DFT results

r2SCAN run on Sr2Au2Zn in Immm finished: L* = 85, a* = 1, colour coordinate b* = 9, C* value in CIELAB color space = 10
r2SCAN run on Hf3NiPd2GaAl2 in Amm2 finished: L* = 79, a* = 0.00, colour coordinate b* = 3, C* value in CIELAB color space = 3
r2SCAN run on Rh2MnGe in P4/mmm finished: L* = 73, a* = 2, colour coordinate b* = -3, C* value in CIELAB color space = 3
r2SCAN run on Sc3Ga2 in P4/mbm finished: L* = 74, a* = 8, colour coordinate b* = 9, C* value in CIELAB color space = 12